| crystal | symmetry | case | theory | result | experiment |
|---|---|---|---|---|---|
| β-SnTe | - | at 3 GPa | GGA-PBEsol | lattice parameter a 6.170 angstrom; theoretical density 6.966 g/cm³; mean distance to the closest neighbouring atom 3.085 angstrom; smallest first-neighbour distance of tin 3.085 angstrom; distance from Sn to its farthest first-shell neighbor 3.085 angstrom; relative change in volume ΔV/V$_{0}$ -5.457 % | SnTe (Fm-3m) at ambient pressure: a = 6.313 Å (300 K), density = 6.5 g/cm³ |
| MnCr2S4 | Pm | - | r²SCAN | theoretical density 3.79 g/cm³; decomposition energy ΔE$_{d}$ (compound minus competing phases) 56 meV atom⁻¹; atomization energy per atom 4.20 eV atom⁻¹ | - |
| ZrCrGe | Pnma | - | GGA-PBE | total magnetic moment per atom 0.00 Bohr magnetons per atom | - |
| CsAsF$_{6}$ | R$\bar{3}$, #148 | - | r²SCAN | total magnetic moment per atom 0.00 Bohr magnetons per atom | - |
| CsBePO$_{4}$ | Pnma, #62 | - | r²SCAN0 | formation enthalpy -2.75 eV atom⁻¹ | - |
| Ba$_{4}$As$_{2}$Te | Fd$\bar{3}$m, #227 | - | r²SCAN | formation enthalpy -1.49 eV atom⁻¹ | - |
| Na$_{5}$Si(PO$_{4}$)$_{3}$ | R32, #155 | - | GGA-PBEsol | formation enthalpy -2.35 eV atom⁻¹ | - |
| Y4SnGe3O14 | R-3m | - | r²SCAN | electronic dielectric permittivity ε$_{el}$ (r2SCAN meta-GGA) 4.07 | - |
| Sc2AlN3 | I4/mmm | +1.2% biaxial strain in the (110) plane | LDA | elastic strain energy 4.142 meV atom⁻¹; average in-plane normal stress (+ tensile, − compressive) 5.581 GPa | - |
| zinc-blende ZnS | F$\bar{4}$3m, #216 | (001)-plane biaxial strain: +1.2% | GGA-PBE | softest optical mode frequency at q = 0 (negative if unstable) 258.0 cm⁻¹ | - |
| RbCr$_{2}$HTe$_{2}$ | P4/mmm, #123 | - | r²SCAN+rVV10 | formation enthalpy -0.55 eV atom⁻¹ | - |
| fcc Ac(100) | - | - | r²SCAN | vacuum work function 2.58 eV | - |
| TiNbC$_{2}$ | R$\bar{3}$m, #166 | - | isotropic Eliashberg theory in PBEsol | isotropic Eliashberg T$_{c}$ 3.0 K | - |
| Ba$_{2}$(PO$_{4}$)I | Pbcm, #57 | - | r²SCAN | formation enthalpy -2.96 eV atom⁻¹ | - |
| MgAlGe | P4/nmm | - | r²SCAN | ω$_{max}$(Γ) without LO-TO splitting 315 cm⁻¹; wavenumber of the softest optical phonon 80 cm⁻¹; r.m.s. frequency √⟨ω²⟩ of the vibrational modes 192 cm⁻¹ | - |
| NH4GeBr3 | R3m | - | r²SCAN+D4 | formation enthalpy -0.57 eV atom⁻¹ | - |
| Janus SnSSe | P3m1 | sheet, 1 layer | PBE+D3(BJ) | cleavage energy 0.34 J/m² | - |
| Pt$_{3}$In$_{2}$Ga | P6/mmm, #191 | - | r²SCAN+rVV10 | theoretical density 12.54 g/cm³; decomposition energy ΔE$_{d}$ (compound minus competing phases) 107 meV atom⁻¹; atomization energy per atom 4.98 eV atom⁻¹; density of states at the Fermi energy 0.21 per eV per atom | - |
| Lu$_{2}$PS | I4$_{1}$/amd, #141 | - | r²SCAN | total magnetic moment per atom 0.00 Bohr magnetons per atom | - |
| La$_{2}$Y$_{2}$N$_{2}$S$_{3}$ | C2/m, #12 | non-spin-polarized | GGA-PBE | theoretical density 4.70 g/cm³; atomization energy per atom 6.01 eV atom⁻¹ | - |
| CoPd$_{2}$Te$_{2}$ | R$\bar{3}$m, #166 | double counting: fixed, kelvin: 600 | PBEsol+DMFT at 600 K with a fixed double counting, paramagnetic | band gap of the paramagnetic state from DMFT 0.0 eV; largest long-time local moment (z component, paramagnetic DMFT) 1.9 μ_B; largest DMFT instantaneous on-site magnetic moment (z component) 1.99 μ_B | - |
| YScAl$_{2}$N$_{4}$ | R$\bar{3}$m, #166 | - | GGA-PBEsol | bulk modulus B$_{0}$ 214 GPa | - |
| Cs$_{2}$AgFeCl$_{6}$ | Cm, #8 | - | r²SCAN+U+rVV10 | total magnetic moment per atom 0.00 Bohr magnetons per atom | - |
| LiInO2 | I41/amd | - | r²SCANh | total magnetic moment per atom 0.00 Bohr magnetons per atom | - |